[r²SCAN] tetragonal Al4LaMo2 (I4/mmm, #139): total magnetic moment per formula unit = 0.00 μB